DFT results

LDA run on A15 PtNb₃ (Pm3̄n, #223) finished: unit cell volume (Z = 2) = 131.9 Å³, volume per atom = 16.48 Å³
SevenNet-0+D3(BJ) (machine-learned potential) run on NiSr₂SO₆ (I4/m, #87) (remark: doubtful) finished: unit cell volume = 217.2 Å³, number of atoms in the cell = 20, volume per atom = 10.86 Å³